When LuGe2 in Cmcm, no. 63 is calculated with DFT (r2SCAN), the cell volume V is 239.5 Å³ and the number of atoms in the cell is 12. We ran DFT (r2SCAN) on Cu2ScAlSe4 in Fmm2, no. 42 and found that its conventional cell volume (32 atoms) is 731.6 Å³. When cristobalite-type aluminium phosphate in I-4, no. 82 is calculated with BLYP, the unit cell volume (Z = 2) is 199.9 Å³. When BaCaAu4Si4 in Cmmm, no. 65 is calculated with DFT (LDA), the unit cell volume is 385.3 Å³ and the number of atoms in the cell is 20. When EuSrO2 in P4/mmm, no. 123 is calculated with DFT-PBE, the cell volume is 67.63 Å³, the number of formula units Z is 1 and the volume per atom is 16.91 Å³. We ran DFT (r2SCAN) on γ-Cu3SbS3 and found that its volume of the conventional unit cell is 536.2 Å³ and its number of formula units Z is 4. We ran optB88-vdW on nickel(III) phosphate in P3_121, no. 152 and found that its unit cell volume is 219.8 Å³ and its number of formula units Z is 3. We ran r2SCANh on Bi12Sc11InO48 in C2, no. 5 and found that its conventional cell volume is 1801 Å³ and its number of atoms in the cell is 144. When ZrTi2Nb2N5 in R3m is calculated with DFT-PBEsol, the conventional cell volume (hexagonal axes) is 308.4 Å³ and the number of atoms in the cell is 30. When Sr8V6O19 in C2 is calculated with r2SCAN+U, the unit cell volume (Z = 2) is 845.5 Å³. When HfZr3O8 in Cm, no. 8 is calculated with MACE-MPA-0+D3(BJ) (machine-learned potential), the unit cell volume is 361.1 Å³ and the number of formula units Z is 2. We ran SOGGA on Ag2Pd2Ni in P2/m, no. 10 and found that its unit cell volume (Z = 2) is 144.0 Å³. When CaMgRh2Ge2 in P-3m1 is calculated with BEEF-vdW, the volume of the conventional unit cell is 113.0 Å³, the number of atoms in the cell is 6 and the volume per atom is 18.84 Å³. When Ni5CuGa4 in P4/mmm, no. 123 is calculated with DFT-PBEsol, the cell volume is 116.5 Å³ and the number of atoms in the cell is 10. When NbSeS2 in P-1, no. 2 is calculated with r2SCAN+rVV10, the unit-cell volume is 328.5 Å³ and the number of formula units Z is 4. When Hf3WO8 in Pmmm, no. 47 is calculated with DFT-PBEsol, the conventional cell volume is 124.4 Å³ and the number of atoms in the cell is 12. We ran optB88-vdW on cubic STO in Pm-3m, no. 221 and found that its volume of the unit cell (5 atoms) is 60.71 Å³. We ran DFT-PBE on calcium metatantalate in C2/m, no. 12 and found that its unit-cell volume (18 atoms) is 255.1 Å³. We ran hybrid DFT (HSE06) on HfZr5Al3N3 in Cm, no. 8 and found that its unit cell volume (24 atoms) is 388.1 Å³. We ran DFT-PBEsol on La2Pd3PtAgGa3 in Cm, no. 8 and found that its volume of the unit cell is 769.5 Å³ and its number of atoms in the cell is 40. We ran PET-OMAD-S (machine-learned potential) on Ti2ZnGe3 in Amm2, no. 38 and found that its volume of the unit cell is 183.9 Å³, its number of atoms in the cell is 12 and its volume per atom is 15.33 Å³. We ran rev-vdW-DF2 on ThSe2 in P21/m and found that its cell volume V is 174.8 Å³, its number of formula units Z is 2 and its volume per atom is 29.14 Å³. We ran DFT (r2SCAN) on ZrAgAl in Amm2 and found that its cell volume (6 atoms) is 111.7 Å³ and its volume per atom is 18.62 Å³. When C20H28Br2N8 in P-1, no. 2 is calculated with r2SCAN+rVV10, the unit-cell volume (58 atoms) is 529.5 Å³. When Ta6W5Ru in Immm is calculated with r2SCAN+rVV10, the unit cell volume (24 atoms) is 395.1 Å³. When Na4PuMo4O16 in I4_1/a, no. 88 is calculated with r2SCAN+U, the unit-cell volume is 1498 Å³ and the number of formula units Z is 4. When AlGa3P4 in P-43m, no. 215 is calculated with PET-OMat-S (machine-learned potential), the unit-cell volume is 167.0 Å³ and the number of atoms in the cell is 8. When Hf8ZrTi3N4 in C2/m, no. 12 is calculated with DFT-PBEsol, the cell volume is 517.9 Å³ and the number of formula units Z is 2. When RuRh3Al4 in Pmmm, no. 47 is calculated with WC, the cell volume V (Z = 1) is 106.1 Å³. We ran DFT (r2SCAN) on BaPbSr2Ti4O12 in P4/mmm, no. 123 and found that its unit cell volume (Z = 1) is 244.9 Å³. We ran DFT (r2SCAN) on CoPtBr6 in R-3, no. 148 and found that its volume of the conventional unit cell (hexagonal axes, Z = 3) is 606.0 Å³ and its volume per atom is 25.25 Å³. When CoNiAl2 in P4mm, no. 99 is calculated with MACE-MPA-0 (machine-learned potential), the volume of the unit cell (4 atoms) is 49.61 Å³.